DFT results

Calculations on monoclinic Au5 Cu2 [#15] with DFT-r2SCAN yield a Cu 3d projected DOS at the Fermi level (states/eV per Cu atom) of 0.11 and an Au 5d projected DOS at the Fermi level (states/eV per Au atom) of 0.083.

Calculations on tetragonal Ge1 La1 O1 Ru1 [#129] with r2SCAN+rVV10 yield a La 5d projected DOS at the Fermi level (states/eV per La atom) of 0.13, a La 4f projected DOS at the Fermi level (states/eV per La atom) of 0.041, a Ru 4d projected DOS at the Fermi level (states/eV per Ru atom) of 0.98, a Ge 4s projected DOS at the Fermi level (states/eV per Ge atom) of 0.041, a Ge 4p projected DOS at the Fermi level (states/eV per Ge atom) of 0.35 and an O 2p projected DOS at the Fermi level (states/eV per O atom) of 0.045.